First-principles data

RuSi2 in Cmce, holes
functional: r2SCAN + spin-orbit coupling
remark: The undoped crystal's own electrons and holes change the coefficient by 10 μV/K or more up to 10¹⁸ per cm³ at 900 K, and the second set's often at heavier doping and lower temperature too. Those values hang on the gap, and on giving electrons and holes the same relaxation time. HSE06 gives these bands a gap of 1.13 eV
Seebeck coefficient at 900 K (doping 1e+18 per cm³): 406 μV/K
Seebeck coefficient at 900 K (doping 1e+19 per cm³): 291 μV/K
Seebeck coefficient at 900 K (doping 1e+20 per cm³): 173 μV/K
Seebeck coefficient at 900 K (doping 1e+21 per cm³): 105 μV/K

BaMgAsF in P4/nmm, positive charge carriers (holes)
functional: r2SCAN + spin-orbit coupling
Seebeck coefficient at 900 K (doping 1e+18 per cm³): 722 μV/K
Seebeck coefficient at 900 K (doping 1e+19 per cm³): 524 μV/K
Seebeck coefficient at 900 K (doping 1e+20 per cm³): 329 μV/K
Seebeck coefficient at 900 K (doping 1e+21 per cm³): 153 μV/K

pyrite-type ZnS2, positive charge carriers (holes)
functional: r2SCAN + spin-orbit coupling
Seebeck coefficient at 900 K (doping 1e+18 per cm³): 689 μV/K
Seebeck coefficient at 900 K (doping 1e+19 per cm³): 491 μV/K
Seebeck coefficient at 900 K (doping 1e+20 per cm³): 295 μV/K
Seebeck coefficient at 900 K (doping 1e+21 per cm³): 121 μV/K

Zn2SiO5 in Imm2, positive charge carriers (holes)
functional: r2SCAN + spin-orbit coupling
remark: The holes are so heavy that they may hop rather than move in bands, which the calculation assumes
Seebeck coefficient at 900 K (doping 1e+18 per cm³): 794 μV/K
Seebeck coefficient at 900 K (doping 1e+19 per cm³): 595 μV/K
Seebeck coefficient at 900 K (doping 1e+20 per cm³): 396 μV/K
Seebeck coefficient at 900 K (doping 1e+21 per cm³): 190 μV/K

yttrium silver tungsten oxide (YAgW2O8) in C2/m, electron carriers
functional: r2SCAN + spin-orbit coupling
Seebeck coefficient at 900 K (doping 1e+18 per cm³): -789 μV/K
Seebeck coefficient at 900 K (doping 1e+19 per cm³): -591 μV/K
Seebeck coefficient at 900 K (doping 1e+20 per cm³): -392 μV/K
Seebeck coefficient at 900 K (doping 1e+21 per cm³): -192 μV/K

IrAsS4 in C2/m, electron carriers
functional: HSE06 + spin-orbit coupling
Seebeck coefficient at 900 K (doping 1e+18 per cm³): -447 μV/K
Seebeck coefficient at 900 K (doping 1e+19 per cm³): -317 μV/K
Seebeck coefficient at 900 K (doping 1e+20 per cm³): -154 μV/K
Seebeck coefficient at 900 K (doping 1e+21 per cm³): -86 μV/K

niobium sulfide (Nb2S9) in P-1, electron carriers
functional: HSE06 + spin-orbit coupling
Seebeck coefficient at 900 K (doping 1e+18 per cm³): -761 μV/K
Seebeck coefficient at 900 K (doping 1e+19 per cm³): -563 μV/K
Seebeck coefficient at 900 K (doping 1e+20 per cm³): -365 μV/K
Seebeck coefficient at 900 K (doping 1e+21 per cm³): -166 μV/K

C14H16N2O8Zn in P-1, positive charge carriers (holes)
functional: HSE06 + spin-orbit coupling
Seebeck coefficient at 900 K (doping 1e+18 per cm³): 760 μV/K
Seebeck coefficient at 900 K (doping 1e+19 per cm³): 562 μV/K
Seebeck coefficient at 900 K (doping 1e+20 per cm³): 363 μV/K
Seebeck coefficient at 900 K (doping 1e+21 per cm³): 159 μV/K